Q: What does r2SCAN+D3(BJ) give for monoclinic Re₂Mo₂S₅TeSe₂ in Pm (+1.5% uniaxial strain along [100])?
A: The volume is 19 Å3/atom.

Task: estimate the r2SCAN meta-GGA result for Zr2NiAs in Amm2.
Answer: avg. Im ε_inter for λ from 800 to 2500 nm 29

Q: What does r2SCAN+rVV10 give for triclinic C₇H₆BFO₂ in P1̄?
A: The convex hull distance ΔE_hull is 257 meV atom⁻¹, the atomization energy per atom is 5.27 eV/atom and the calculated density is 1.59 g/cm3.

Task: estimate the r2SCAN with spin–orbit coupling result for monoclinic BiZnBa₂P in P2₁/m.
Answer: spin-orbit-induced spin splitting in the valence band 0.00 meV, spin-splitting parameter α of the valence band 0.00 eV Å, magnitude of the conduction-band spin splitting 0.00 meV and spin-splitting coefficient α for conduction electrons 0.00 eV Å